{"compound": "amorphous Ge40Te36Se24", "method": "r2SCAN+rVV10", "remark": "a learned potential made the glass; this method failed its lab check; its conductivities tend to be low", "Allen-Feldman thermal conductivity at 300 K [W/(m K)]": 0.153, "thermal diffusivity at 300 K [mm²/s]": 0.118}
{"compound": "Li2TcGaH6", "space_group": "Cm", "method": "r2SCAN shifted to the HSE06 gap", "onset of direct absorption at 1 per μm [eV]": 3.80, "theoretical onset above band gap [eV]": 0.73, "onset of direct absorption at 10 per μm [eV]": 3.88, "direct absorption at 589 nm [per μm]": 0.00, "efficiency of an ideal solar cell 0.5 μm thick by direct absorption [%]": 0.3}
{"compound": "BaSc2O(BO3)2", "space_group": "R32", "method": "r2SCAN", "mean electron effective mass [m_e]": 0.66}
{"compound": "Sr3Bi2Te2S4", "space_group": "R-3m, no. 166", "method": "r2SCAN+rVV10 and r2SCAN", "electron Frohlich coupling": 1.05, "electron polaron binding [meV]": 25, "electron polaron mass [m_e]": 0.28, "hole Frohlich coupling": 2.06, "hole polaron binding [meV]": 48, "hole polaron mass [m_e]": 1.5}
{"compound": "La2IrAg", "space_group": "Pnma", "method": "r2SCAN", "states at the Fermi level per eV per atom of its element (La 5d)": 0.99, "states at the Fermi level per eV per atom of its element (La 4f)": 0.077, "states at the Fermi level per eV per atom of its element (Ir 5d)": 0.20, "states at the Fermi level per eV per atom of its element (Ag 4d)": 0.046}
{"compound": "La4Ni3Ga", "space_group": "Pmm2, no. 25", "method": "r2SCAN", "elastic constant (C44) [GPa]": 16.2, "elastic constant (C55) [GPa]": 6.5, "elastic constant (C66) [GPa]": 21.2}
{"compound": "CeCoH6", "space_group": "R-3m", "method": "r2SCAN shifted to the HSE06 gap", "theoretical onset above band gap [eV]": 0.40, "onset of direct absorption at 10 per μm [eV]": 3.19, "direct absorption at 589 nm [per μm]": 0.00, "efficiency of an ideal solar cell 0.5 μm thick by direct absorption [%]": 6.4}
{"compound": "HfTi2Fe2Rh3Sn3", "space_group": "Imm2", "system": "double counting: fixed, bands: r2scan, kelvin: 600", "method": "r2SCAN+DMFT at 600 K with a fixed double counting, paramagnetic", "paramagnet's gap by DMFT [eV]": 0.0, "paramagnet's largest lasting local moment along one axis by DMFT [μB]": 0.89, "largest instantaneous local moment along one axis by DMFT [μB]": 1.84}
{"compound": "LiBaScS3", "space_group": "Cmcm, no. 63", "method": "r2SCAN shifted to the HSE06 gap", "theoretical onset above band gap [eV]": 0.58, "onset of direct absorption at 10 per μm [eV]": 3.62, "direct absorption at 589 nm [per μm]": 0.00, "efficiency of an ideal solar cell 0.5 μm thick by direct absorption [%]": 4.4}
{"compound": "NbW2Al6", "space_group": "C222, no. 21", "method": "r2SCAN", "reflectance at 589 nm [%]": 50.64, "refractive index at 589 nm": 2.444, "extinction coefficient at 589 nm": 2.818, "refractive index at 193 nm": 2.185, "extinction coefficient at 193 nm": 3.175}
{"compound": "AuGaSn", "space_group": "F-43m, no. 216", "method": "HSE06", "theoretical band gap [eV]": 0.00}
{"compound": "Bi3InSe6", "space_group": "Cmc2_1, no. 36", "method": "r2SCAN+rVV10 and r2SCAN", "remark": "signs depend on the cell's orientation", "piezoelectric strain coefficient (d15) [pC/N]": -149, "piezoelectric strain coefficient (d24) [pC/N]": 91.1, "piezoelectric strain coefficient (d31) [pC/N]": -32.5, "piezoelectric strain coefficient (d32) [pC/N]": -19.8, "piezoelectric strain coefficient (d33) [pC/N]": 50.5}
{"compound": "Cr3Si deposited on Ge (001)", "method": "r2SCAN with HSE06 band edges", "electron barrier [eV]": 0.49, "hole barrier [eV]": 0.16}
{"compound": "lithium hexathiohypodiphosphate (Li4P2S6)", "space_group": "P-3m1, no. 164", "system": "Cl_S center, 6i, frac. coords. 0.23 0.77 0.24, growth conditions minimizing the defect's E_form", "method": "r2SCAN with HSE06 band edges", "formation energy with Fermi level in mid gap [eV]": 1.57}
{"compound": "C10H8CdN6S2", "space_group": "Cmce, no. 64", "method": "r2SCAN+rVV10", "elastic constant (C44) [GPa]": 3.5, "elastic constant (C55) [GPa]": 11.2, "elastic constant (C66) [GPa]": 7.7}
{"compound": "ordered InP0.8As0.2", "space_group": "I-4, no. 82", "method": "TASK", "mean electron effective mass [m_e]": 0.10}
{"compound": "MnZrSe4", "space_group": "C2/m, no. 12", "method": "r2SCAN+rVV10", "net magnetic moment [μB/atom]": 0.51}
{"compound": "NiPdAu2In8", "space_group": "I4/mmm", "system": "on the lattice of NiPdAu2Sn8", "method": "r2SCAN", "lowest optical phonon at the zone centre (negative if imaginary) [cm⁻¹]": 56.49}
{"compound": "Cs3NaPu2I9", "space_group": "C2/m, no. 12", "method": "r2SCAN+U", "field gradient Vzz (Na) [×10²¹ V/m²]": -0.20, "field gradient's asymmetry (Na)": 0.16, "quadrupole coupling size (Na) [MHz]": 0.494, "highest NQR line (Na) [MHz]": 0.248}
{"compound": "Al0.0625Ga0.9375As0.625P0.375/AlP0.375As0.625 heterojunction (substrate: GaAs(001))", "method": "HSE06 + SOC", "electron barrier from the first layer into the second [eV]": -0.292, "hole barrier from the first layer into the second [eV]": 0.558, "theoretical first layer's gap [eV]": 1.669, "theoretical second layer's gap [eV]": 1.935}
{"compound": "LaRhBi2", "space_group": "P4/nmm, no. 129", "method": "r2SCAN+rVV10", "mean Bader basin volume (La) [Å³]": 22.7, "mean Bader basin volume (Rh) [Å³]": 20.4, "mean Bader basin volume (Bi) [Å³]": 31.4}
{"compound": "Ca5Ni2As", "space_group": "I4/mcm", "method": "r2SCAN", "formation energy [eV/atom]": -0.43}
{"compound": "Zr2TiN3", "space_group": "I4/mmm, no. 139", "method": "r2SCAN", "theoretical band gap [eV]": 0.00}
{"compound": "WSeS", "space_group": "P-6m2", "system": "at 300 K", "method": "r2SCAN+rVV10", "cubic forces at classical thermal displacements percent of harmonic": 12, "four phonon percent of heat carrying phonons scattering": 5, "tunnelling percent of conductivity": 0.00}